First-principles data

Formula, Space group, Method, Formation energy [eV per atom]
Ce5Rh4, Pnma, r2SCAN meta-GGA, -0.70